Calculated properties

CaSb2O4 in P42/mbc
functional: r²SCAN
magnetic moment per formula unit: 0.00 μB

tau-Co₂₁V₂B₆
functional: GGA-PBE
magnetic moment per formula unit: 18.59 μB

HfSrN₂ in P4/nmm
functional: r²SCAN
magnetic moment per formula unit: 0.00 μB

NiLaBC in P4₁
functional: GGA-PBE
magnetic moment per formula unit: 0.00 μB